Ag2 Mn1 S1 Se3 Si1 (#8) / LDA (remark: another spin order may be lower) / magnetic moment: 5.00 μB/formula unit
CsBeBr3 (R3m) / r²SCAN / magnetic moment: 0.00 μB per formula unit